Calculated properties

With r²SCAN, we obtain for BaY2WTe6 (space group P-1) a formation energy from the elements of -1.25 eV atom⁻¹.

Calculations on A15 Nb$_{3}$Pt (space group Pm$\bar{3}$n, no. 223) with r²SCAN yield a formation energy from the elements of -0.46 eV atom⁻¹.

With r²SCAN, we obtain for Mn$_{4}$Ni$_{15}$Ge (space group P4/mmm, no. 123) a formation energy from the elements of -0.21 eV atom⁻¹.

Calculations on La15In4Ga (space group P4/mmm) with r²SCAN yield a formation energy from the elements of -0.37 eV atom⁻¹.

With r2SCAN+U, we obtain for Li$_{2}$AgUBr$_{8}$ (space group P$\bar{1}$, no. 2) a formation energy from the elements of -1.32 eV atom⁻¹.

Calculations on IrBiO4 (space group C2/c) with GGA-PBEsol yield a formation energy from the elements of -1.03 eV atom⁻¹.

With r2SCAN+rVV10, we obtain for CuGa$_{2}$Se$_{3}$Br (space group Cm, no. 8) a formation energy from the elements of -0.65 eV atom⁻¹.

Calculations on Sr$_{7}$W$_{4}$O$_{19}$ (space group C2/m, no. 12) with r²SCAN yield a formation energy from the elements of -2.95 eV atom⁻¹.

With r2SCANh, we obtain for Na$_{2}$Ga$_{2}$GeS$_{6}$ (space group Fdd2, no. 43) a formation energy from the elements of -0.99 eV atom⁻¹.

Calculations on RbSn2Br5 (space group I4/mcm) with r2SCAN+rVV10 yield a formation energy from the elements of -1.16 eV atom⁻¹.

With MS2, we obtain for CuAgZnSiSe$_{4}$ (space group I$\bar{4}$, no. 82) (remark: doubtful: it includes the strain energy of another functional's geometry) a formation energy from the elements of -0.29 eV atom⁻¹.

With LDA, we obtain for SrAuGe$_{3}$ (space group I4mm, no. 107) a formation energy from the elements of -0.49 eV atom⁻¹.

With PET-MAD-S 1.6+D3(BJ) (machine-learned potential), we obtain for MgCd$_{3}$Se$_{2}$Te$_{2}$ (space group P3m1, no. 156) a formation energy from the elements of -0.76 eV atom⁻¹.

With r²SCAN, we obtain for Mn$_{5}$S$_{6}$ (space group P$\bar{3}$1c, no. 163) a formation energy from the elements of -0.98 eV atom⁻¹.

Calculations on VMnCAs (space group P$\bar{3}$m1, no. 164) with r²SCAN yield a formation energy from the elements of -0.33 eV atom⁻¹.

Calculations on Sc$_{4}$MgAg (space group P4/mmm, no. 123) with r2SCAN-L (remark: doubtful: it includes the strain energy of another functional's geometry) yield a formation energy from the elements of -0.06 eV atom⁻¹.

With r2SCAN+U, we obtain for a random mixed crystal of CaSn$_{0.75}$V$_{0.25}$O$_{3}$ (space group Pnma, no. 62) a formation energy from the elements of -2.66 eV atom⁻¹.

Calculations on Nb3Mn (space group Cmcm) with r²SCAN yield a formation energy from the elements of 0.06 eV atom⁻¹.

With r2SCAN+rVV10, we obtain for P$_{2}$Se (space group Cm, no. 8) a formation energy from the elements of 0.02 eV atom⁻¹.

Calculations on Li$_{2}$GeN$_{2}$ (space group I4/mmm, no. 139) with AM05 yield a formation energy from the elements of -0.17 eV atom⁻¹.

Calculations on Mo$_{2}$Pd (space group C2/m, no. 12) with r²SCAN yield a formation energy from the elements of 0.03 eV atom⁻¹.

Calculations on Al$_{2}$GeO$_{5}$ (space group Cmcm, no. 63) with r²SCAN yield a formation energy from the elements of -2.70 eV atom⁻¹.

Calculations on LaTa$_{2}$Ir$_{2}$ (space group I4/mmm, no. 139) with r²SCAN yield a formation energy from the elements of -0.68 eV atom⁻¹.

With B3LYP, we obtain for Ag2MoO4 (space group Fd-3m) a formation energy from the elements of -1.36 eV atom⁻¹. Measurements on it find a formation enthalpy of -200.5 kcal/mol (298 K).